crystal & symmetry & functional & ρ [g/cc] & E_hull (compound itself excluded from the hull) [meV atom⁻¹] & cohesive energy per atom [eV per atom] & experimental value \\
\hline
BaAg2GeS4 & I-42m & r²SCAN & 4.85 & -33 & 3.85 & density 4.898 g/cm³ (tetragonal, calculated from X-ray cell) \\